Formula & Method & Zone-center TO phonon frequency [1/cm] & experimental value \\
\hline
NaCl-type barium monoxide & optB86b-vdW & 103 & zone-centre TO phonon 132 cm⁻¹ (cubic) \\